DFT results

DFT (r2SCAN) gives Ba2LaCu2TaO8 (P4/mmm) an energy above hull of 0.0 meV/atom, a cohesive energy of 5.97 eV/atom, a density of 7.41 g/cm³ and a formation energy with spin-orbit coupling of -2.653 eV/atom.
r2SCAN+rVV10 predicts that CH6Cl5Hg2N3 (C2221) has an energy above hull of 26 meV/atom, a cohesive energy of 3.22 eV/atom, a density of 3.96 g/cm³ and a formation energy with spin-orbit coupling of -0.617 eV/atom.
DFT (r2SCAN) gives Eu2BiInO7 (Imma) an energy above hull of 0.0 meV/atom, a cohesive energy of 4.85 eV/atom, a density of 8.04 g/cm³ and a formation energy with spin-orbit coupling of -2.190 eV/atom.
r2SCAN+rVV10 predicts that CsNa2BS3 (Pmmn) has an energy above hull of 0.0 meV/atom, a cohesive energy of 3.84 eV/atom and a density of 2.77 g/cm³.
r2SCAN+rVV10 predicts that K2Cd2Te2Se (C2/m) has an energy above hull of 19 meV/atom, a cohesive energy of 2.67 eV/atom, a density of 4.45 g/cm³ and a formation energy with spin-orbit coupling of -0.922 eV/atom.
r2SCAN+rVV10 predicts that PaI2Br2 (Cmmm) has an energy above hull of 54 meV/atom, a cohesive energy of 3.90 eV/atom, a density of 5.37 g/cm³ and a formation energy with spin-orbit coupling of -1.346 eV/atom.
r2SCAN+rVV10 predicts that KTlZrBr6 (P-31c) has an energy above hull of 59 meV/atom, a cohesive energy of 3.55 eV/atom, a density of 4.16 g/cm³ and a formation energy with spin-orbit coupling of -1.514 eV/atom.
r2SCAN+rVV10 gives Rb3AcSc2Te6 (C2/m) an energy above hull of 29 meV/atom, a cohesive energy of 4.02 eV/atom, a density of 5.03 g/cm³ and a formation energy with spin-orbit coupling of -1.534 eV/atom.